Calculated properties

DFT-r2SCAN run on Ir6ZnZr5 [Immm, orthorhombic] finished: D(E_F) with spin-orbit interaction = 0.57 per eV per atom, binding energy per atom relative to free atoms (SOC included) = 6.46 eV per atom